r²SCAN+rVV10 gives Na3PaPu2Te6 (space group C2/m) a magnetic moment of 1.00 μB per atom.

r2SCAN meta-GGA gives Co<sub>4</sub>ScB<sub>4</sub> (space group P4<sub>2</sub>/nmc, No. 137) a magnetic moment of 0.00 μB per atom.

r2SCAN meta-GGA gives Sc2Fe (space group I4/mmm) a magnetic moment of 0.00 μB per atom.

r2SCAN meta-GGA predicts that Ta3In (space group Pm-3n) has a magnetic moment of 0.00 μB per atom.

r2SCAN meta-GGA gives W<sub>2</sub>YbLiO<sub>8</sub> (space group P2/c, No. 13) a magnetic moment of 0.00 μB per atom.

HSE06 hybrid DFT gives W2V2SSe7 (space group P3m1) (on the lattice of W2Mo2SSe7) a magnetic moment of 0.17 μB per atom.

SCAN+rVV10 predicts that manganese(II) carbonate (space group P2/c) (parallel spin alignment) has a magnetic moment of 1.00 μB per atom.

r2SCAN meta-GGA gives PdEuKO<sub>3</sub> (space group C2/m, No. 12) a magnetic moment of 1.00 μB per atom.

HSE06 hybrid DFT predicts that MnB<sub>2</sub>GeO<sub>6</sub> (space group R-3, No. 148) (antiferromagnetic order between adjacent (10-10) planes) has a magnetic moment of 0.00 μB per atom.

HSE06 hybrid DFT predicts that Rh<sub>2</sub>MnTi (space group P4/mmm, No. 123) has a magnetic moment of 1.28 μB per atom.

BEEF-vdW gives V3FeO6 (space group R3) a magnetic moment of 0.83 μB per atom.

DFT-LDA gives CoFe<sub>7</sub> (space group Pmmm, No. 47) a magnetic moment of 2.24 μB per atom.